First-principles data

B6O7N5H11 (P21) was studied in HSE06+D3, where its energy of formation equals -1.29 eV per atom.

Within r²SCAN, CoO12Y6 (R-3, rhombohedral) is found to have a lowest optical phonon at the zone centre (negative if imaginary) of 50.50 cm⁻¹.

Within r²SCAN, LiS4Y3 (Pm-3m, cubic) is found to have a plasma frequency of 4.97 eV, a rms Fermi velocity of 9.63 ×10⁵ m/s and a resistivity times mean free path of 19.1 ×10⁻¹⁶ Ω m².

Within r2SCAN shifted to the HSE06 gap, CaClF2H (P21/m, monoclinic) is found to have an onset of direct absorption at 1 per μm of 7.75 eV, a theoretical onset above band gap of 0.49 eV, an onset of direct absorption at 10 per μm of 7.91 eV, a direct absorption at 589 nm of 0.00 per μm and an efficiency of an ideal solar cell 0.5 μm thick by direct absorption of 0.0 %.

Within r2SCAN+rVV10, C2H8N5O3P (P21/c) is found to have a hole mass (normal to the ab plane) of 1.6 m_e, a hole mass (along b) of 5.1 m_e and a hole mass (along a) of 6.7 m_e.

Al6AuSi4Y2 (R-3m, rhombohedral) was studied in r²SCAN, where its nearest neighbours (Al–Si) equals 2.50 Å, its nearest neighbours (Au–Al) equals 2.55 Å and its nearest neighbours (Y–Si) equals 2.96 Å.

Within r2SCAN+rVV10, Ba2Bi2S5 (C2/m, monoclinic) is found to have a rms displacement at 298 K (Ba, a) of 0.114 Å, a rms displacement at 298 K (Ba, b) of 0.125 Å, a rms displacement at 298 K (Ba, c) of 0.137 Å, a rms displacement at 298 K (Bi, a) of 0.112 Å, a rms displacement at 298 K (Bi, b) of 0.100 Å and a rms displacement at 298 K (Bi, c) of 0.120 Å.

Ag3F6I2Nb (C2/m, monoclinic) was studied in HSE06, where its theoretical band gap equals 3.34 eV.

Holes in Ca2GeB2O7 (P-421m) was studied in HSE06+SOC (remark: The holes are so heavy that they may hop rather than move in bands, which the calculation assumes), where its highest power factor over relaxation time (300 K) equals 16 ×10¹⁰ W/(m K² s), its highest power factor over relaxation time (600 K) equals 18 ×10¹⁰ W/(m K² s) and its highest power factor over relaxation time (900 K) equals 19 ×10¹⁰ W/(m K² s).

Within r2SCAN+rVV10 shifted to the HSE06 gap, C8H9BO5 (P-1, triclinic) is found to have a refractive index at 589 nm (at 48° from a) of 1.51, a refractive index at 589 nm (at 36° from b) of 1.86 and a refractive index at 589 nm (at 31° from c) of 1.95.

Within r²SCAN, CdCu4O8Zn (P2/c, monoclinic) is found to have a volume of 10.1 Å³ per atom.

La6Au2PN (P21/c) was studied in r2SCAN+rVV10, where its electrons per atom (filled shells, P 3p) equals 3.7, its band centre from the Fermi level (filled shells, P 3p) equals -2.56 eV, its electrons per atom (filled shells, N 2p) equals 3.9 and its band centre from the Fermi level (filled shells, N 2p) equals -3.03 eV.